compound; space group; functional; remark; bulk over shear modulus; longitudinal sound speed [km/s]; transverse sound speed [km/s]; mean sound speed [km/s]; Debye temperature [K]; minimum lattice thermal conductivity [W/(m K)]
orthorhombic VW6Cr; No. 65; r2SCAN; metallic, and in good metals electrons carry most of the heat; 2.08; 5.42; 2.94; 3.28; 395; 1.0
monoclinic Sc6BTe5; No. 12; r2SCAN; metallic, and in good metals electrons carry most of the heat; 1.60; 4.57; 2.67; 2.96; 305; 0.66
tetragonal Ba2Zn4SnGe3; No. 115; r2SCAN; metallic, and in good metals electrons carry most of the heat; 1.66; 4.05; 2.34; 2.60; 274; 0.61
orthorhombic Er2Ni2Al; No. 71; r2SCAN; metallic, and in good metals electrons carry most of the heat; 2.48; 4.21; 2.16; 2.42; 275; 0.69